Simulation summary

1. triclinic Sb3SeS3 in P-1, No. 2: G₀W₀@r2SCAN narrowing of the bands at the Fermi level by G0W0 from r2SCAN -8 %, occupied bandwidth by G0W0 from r2SCAN 6.29 eV, quasiparticle weight Z at the Fermi level by G0W0 from r2SCAN 0.66
2. cubic Sb5Se8 in F-43m, No. 216: G₀W₀@r2SCAN narrowing of the bands at the Fermi level by G0W0 from r2SCAN -9 %, occupied bandwidth by G0W0 from r2SCAN 5.59 eV, quasiparticle weight Z at the Fermi level by G0W0 from r2SCAN 0.69